First-principles data

Pb$_{3}$Ga$_{4}$O$_{12}$ [No. 2] by r2SCAN+rVV10 -> total spin moment 0.00 μB/formula unit
Zn$_{15}$Hf$_{16}$SnO$_{48}$ [No. 146] by HSE -> total spin moment 0.00 μB/formula unit
PbBi$_{2}$S$_{4}$ [No. 166] by r2SCAN+rVV10 -> total spin moment 0.00 μB/formula unit
In$_{4}$Te$_{3}$ [No. 58] by GGA-PBEsol -> total spin moment 0.00 μB/formula unit
LiMnPO4 [Pnma] by r2SCAN+rVV10 (remark: in its own antiferromagnetic order) -> total spin moment 0.00 μB/formula unit
Pd$_{4}$As$_{3}$Se$_{5}$ [No. 146] by r²SCAN -> total spin moment 0.00 μB/formula unit
ZrGe2 [Cmcm] by r²SCAN -> total spin moment 0.00 μB/formula unit
La$_{2}$VTe$_{4}$ [No. 14] by r2SCAN+rVV10 -> total spin moment 0.00 μB/formula unit
NiB [Cmcm] by r²SCAN -> total spin moment 0.00 μB/formula unit
KIn$_{4}$As$_{3}$Se$_{2}$ [No. 115] by r2SCAN+rVV10 -> total spin moment 0.00 μB/formula unit
MoSeCl [No. 216] by r2SCAN+rVV10 -> total spin moment 0.00 μB/formula unit
WFe2Pt [I-4m2] by GGA-PBEsol -> total spin moment 2.95 μB/formula unit
SrPdTeO6 [P312] by r2SCAN+rVV10 -> total spin moment 0.00 μB/formula unit
CoPtPdNi [No. 119] by SOGGA -> total spin moment 3.26 μB/formula unit
YOF [No. 14] by r²SCAN -> total spin moment 0.00 μB/formula unit
LaTa$_{2}$Ge$_{2}$ [No. 139] by r²SCAN -> total spin moment 0.00 μB/formula unit